First-principles data

1. HgGeS (P3m1): HSE06+SOC intrinsic Seebeck coefficient along the a axis at 600 K -577 μV/K, intrinsic Seebeck coefficient along the a axis at 900 K -369 μV/K, intrinsic c-axis thermopower at 600 K 346 μV/K, intrinsic c-axis thermopower at 900 K 226 μV/K
2. rhombohedral Co3Ga2Zn2 (R-3m): r2SCAN Vzz(Zn) -3.55 ×10²¹ V/m², ηQ(Zn) 0.10, abs(CQ) for Zn 10.5 MHz, highest-frequency Zn NQR line 3.14 MHz, Vzz(Ga) 6.24 ×10²¹ V/m², ηQ(Ga) 0.03